First-principles data

compound, theory, shortest distance across [Å], interface dipole [eV]
cubic tantalum(100)/tetragonal AgLaOS(001) interface, r²SCAN+rVV10, 2.47, 0.837